DFT results

crystal  symmetry  case  method  remark  result
CoNi5Si6  Pmm2  -  WC  -  volume 11.3 Å³/atom
Ba2CoSbO6  I4/mmm  -  GW (G0W0 from r²SCAN)  -  calculated least direct gap 1.95 eV; calculated band gap with spin-orbit coupling 1.93 eV; quasiparticle weight at valence top 0.66; quasiparticle weight at conduction bottom 0.60
InAlBi2  I-42d  -  PET-MAD-S 1.6 (machine-learned potential)  -  elastic constant C44 28.76 GPa; Poisson's ratio (Hill average) 0.276; longitudinal speed of sound in a polycrystal 3.254 km/s; transverse speed of sound in a polycrystal 1.809 km/s; elastic Debye temperature 183.1 K
Mg3Pt4Si2  C2/m  -  r2SCAN meta-GGA  -  elastic constant (C44) 31.6 GPa; elastic constant (C55) 43.8 GPa; elastic constant (C66) 56.9 GPa; elastic constant (C15) -30.7 GPa; elastic constant (C25) -28.9 GPa; elastic constant (C35) -37.2 GPa
Zn2Cd3SeS4  Cm  -  TASK  -  calculated smallest direct gap 2.690 eV
MgHf2FeIr2Al2  P-4m2  -  r2SCAN meta-GGA  -  calculated band gap with spin-orbit coupling 0.00 eV
nickel digermanide (NiGe2)  Pnnm  -  DFT (PBEsol)  -  bulk modulus 123 GPa
HgIn4P4S  R3m  at 600 K  r²SCAN+rVV10  -  frequency below which heat is carried (50%) 69 cm-1; frequency below which heat is carried (90%) 132 cm-1
PdIrTe3  Cmc2_1  -  r2SCAN meta-GGA  -  electrons per atom (filled shells, Pd 4d) 9.3; band centre from the Fermi level (filled shells, Pd 4d) -3.22 eV; electrons per atom (filled shells, Ir 5d) 8.0; band centre from the Fermi level (filled shells, Ir 5d) -3.48 eV; electrons per atom (filled shells, Te 5s) 1.8; band centre from the Fermi level (filled shells, Te 5s) -12.36 eV
film of Ti5Al2C3(0001) (R-3m) on SrS(100) (Fm-3m)  -  -  r²SCAN+rVV10 with HSE06 band edges  this method failed a lab check: a barrier's change between two metals on one substrate  electron barrier 0.05 eV; hole barrier 3.37 eV
Ti4Ta4CrMo  P-1  -  DFT-LDA  -  calculated band gap 0.00 eV
Sr2Ag2BiAs  P-6m2  -  r²SCAN+rVV10  metallic, and in good metals electrons carry most of the heat  bulk over shear modulus 1.70; longitudinal sound speed 3.54 km/s; transverse sound speed 2.03 km/s; mean sound speed 2.26 km/s; Debye temperature 224 K; minimum lattice thermal conductivity 0.47 W/(m K)
MoMnRu6  P-6m2  double counting: fixed, bands: r2scan, kelvin: 600  r²SCAN+DMFT at 600 K with a fixed double counting, paramagnetic  -  paramagnet's gap by DMFT 0.0 eV; mass enhancement by DMFT 1.30; electronic heat capacity coefficient γ by DMFT, per formula unit 24.8 mJ/(mol K²); lasting local moment by DMFT 0.78 μB; instantaneous local moment by DMFT 2.31 μB
WMoSe4  P-6m2  -  r2SCAN meta-GGA  -  powder d 6.64 pm/V; largest d with pump and harmonic polarised alike 9.63 pm/V; Miller ratio 0.005 pm/V
Sr2Fe3O3S2  Pbam  at 300 K  r2SCAN meta-GGA  -  cubic forces at classical thermal displacements percent of harmonic 20; four phonon percent of heat carrying phonons scattering 23; tunnelling percent of conductivity 27
rhombohedral aluminium trifluoride  -  native Al interstitial (Al_{i})  DD-RSH-CAM  -  transition level above valence band (+3/+1) 9.28 eV; transition level below conduction band (+3/+1) 6.35 eV; transition level above valence band (+1/0) 13.19 eV; transition level below conduction band (+1/0) 2.45 eV; transition level above valence band (0/-1) 13.22 eV; transition level below conduction band (0/-1) 2.42 eV
titanium niobate (TiNb2O7)  Cm  -  r2SCAN meta-GGA  -  electron density of states mass 1.5 m_e; effective density of conduction states at 300 K 4.4e+19 per cm³; distance to the next conduction band 0.19 eV; hole mass 13 m_e; hole density of states mass 10 m_e; effective density of valence states at 300 K 8.4e+20 per cm³
Ca3LaAu4  Im-3m  -  r2SCAN meta-GGA  -  reflectance (450 nm) 32 %; reflectance (550 nm) 68 %; reflectance (633 nm) 67 %; reflectance (650 nm) 64 %
ScCoC2  P4/nmm  -  r²SCAN + SOC  The undoped crystal's own electrons and holes change the coefficient by 10 μV/K or more up to 10²⁰ per cm³ at 300 K, up to 10²¹ at 600 K and up to 10²¹ at 900 K, and the second set's often at heavier doping and lower temperature too. Those values, of which some even have their sign reversed, hang on the overlap, and on giving electrons and holes the same relaxation time. r2SCAN can close a real gap  undoped Seebeck coefficient (a, 300 K) -7 μV/K; undoped Seebeck coefficient (a, 600 K) -5 μV/K; undoped Seebeck coefficient (a, 900 K) -1 μV/K; undoped Seebeck coefficient (c, 300 K) -12 μV/K; undoped Seebeck coefficient (c, 600 K) -22 μV/K; undoped Seebeck coefficient (c, 900 K) -29 μV/K
CuPN2(101) (I-42d)/PbSe(100) (Fm-3m)  -  -  r²SCAN+rVV10  -  work of separation 1.28 J/m²; shortest distance across 2.25 Å; interface dipole 0.235 eV
AgHg2BS4  Pmn2_1  -  r2SCAN meta-GGA  -  bulk modulus 67 GPa
film of CuCl(100) (F-43m) on GaP(100) (F-43m), coincidence cell 2  -  -  HSE06 hybrid DFT  this method missed its lab check  valence offset (film less substrate) 0.36 eV; conduction offset (film less substrate) 0.50 eV
ZrTi4N6  Cmcm  -  DFT (PBEsol)  -  resistivity rise at 300 K 0.45 % per K; resistivity at 77 K 5.6 μΩ cm; resistivity of 8nm wire along best of three axes at 300 K 59 μΩ cm; current weighted mean free path at 300 K 2.9 nm; Drude lifetime at 300 K 6.3 fs; electronic thermal conductivity by Wiedemann Franz at 300 K 9.9 W/(m K)
(010) InAlN2 surface  Pna2_1  10.0 Å film  DFT (PBEsol)  -  surface electron affinity 4.33 eV
PtSnO4  I4_1md  -  r²SCAN + SOC  The undoped crystal's own electrons and holes change the coefficient by 10 μV/K or more up to 10¹⁸ per cm³ at 900 K, and the second set's often at heavier doping and lower temperature too. Those values hang on the gap, and on giving electrons and holes the same relaxation time. r2SCAN usually makes a gap too narrow. HSE06 gives these bands a gap of 2.63 eV  undoped Seebeck coefficient with scattering by density of states (900 K) -706 μV/K
Cs2ScBr5  I4mm  -  HSE06 hybrid DFT  -  calculated band gap 4.83 eV
Sc5Sn2Sb2  Cmce  -  r2SCAN meta-GGA  -  shear modulus 40.0 GPa; Young's modulus 102 GPa; Poisson ratio 0.27; density 5.44 g/cm³; hydrostatic bulk modulus 73.5 GPa; universal anisotropy index 0.37
VGeSb  I4mm  -  HSE06 hybrid DFT  -  lowest optical phonon at the zone centre (negative if imaginary) 154.1 cm⁻¹
Sb deposited on AlGaAs2(001)  -  -  r2SCAN meta-GGA  -  interface energy 0.701 J/m²
Hg3BiI3  Pm  -  MN15-L  -  reflectance at 589 nm 29.72 %; refractive index at 589 nm 3.139; extinction coefficient at 589 nm 0.858; refractive index at 193 nm 1.603; extinction coefficient at 193 nm 1.573
Zr3C2Bi  P6_3/mmc  -  r2SCAN meta-GGA  -  reflectance (450 nm) 41 %; reflectance (550 nm) 49 %; reflectance (633 nm) 59 %; reflectance (650 nm) 60 %
Y4PdAg2Al  R-3m  -  r2SCAN meta-GGA  -  mean Bader charge (Y) 1.56 e; mean Bader charge (Pd) -1.98 e; mean Bader charge (Ag) -1.47 e; mean Bader charge (Al) -1.32 e